When Cu₃In₄ (I4/mmm) is calculated with PBEsol, the cell volume V (Z = 2) is 262.5 Å³. When VAg₃Cu₂ (P4/mmm) is calculated with HSE06 (remark: not the ground state; doubtful), the unit cell volume is 89.77 Å³ and the number of formula units Z is 1. We ran BEEF-vdW on AgCuIn₂ (P6̄m2) and found that its unit-cell volume (Z = 1) is 83.19 Å³. When ZnWO₃ (R3̄c) is calculated with PBEsol, the unit cell volume (hexagonal axes) is 316.1 Å³ and the number of atoms in the cell is 30. When Ti₄S₃Se₃Te₂ (Pm) is calculated with PBE+D3(BJ), the cell volume V is 255.2 Å³ and the number of atoms in the cell is 12. When Co₅Al₃ (P3m1) is calculated with EAM (force field) (remark: doubtful: it relaxed to a cell whose proportions differ from the given one's by over 8%), the unit cell volume is 103.1 Å³ and the number of atoms in the cell is 8. When Mo₂TcSe₃ (P2₁/m) is calculated with r²SCAN, the unit cell volume (Z = 2) is 291.6 Å³. We ran r²SCAN on PdCu₄ (I4/m) and found that its unit cell volume (Z = 2) is 122.5 Å³ and its volume per atom is 12.25 Å³. We ran HSE06 on OsIn₃ (P4₂/mnm) and found that its unit cell volume is 361.5 Å³ and its number of formula units Z is 4. When HgTeS2 (C2/m) is calculated with rVV10, the conventional cell volume (Z = 2) is 207.9 Å³. When Sc2HfN2 (R-3m) is calculated with rVV10, the unit cell volume (hexagonal axes, Z = 3) is 216.5 Å³ and the volume per atom is 14.44 Å³. When SbAlO₃ (Cm) is calculated with r²SCAN, the unit cell volume (10 atoms) is 118.9 Å³. When Mg₆CdZnO₈ (P4/mmm) is calculated with SevenNet-l3i5 (machine-learned potential), the conventional cell volume (16 atoms) is 166.4 Å³. We ran r²SCAN on Ba4YCuW2O12 (P4/mmm) and found that its volume of the unit cell (20 atoms) is 288.8 Å³ and its volume per atom is 14.44 Å³. When rhombohedral BiI3 (R-3) is calculated with HSE06+D3, the unit cell volume (hexagonal axes, 24 atoms) is 966.2 Å³. When As2S2Se (R-3m) is calculated with rVV10, the volume of the unit cell (hexagonal axes) is 334.1 Å³ and the number of atoms in the cell is 15.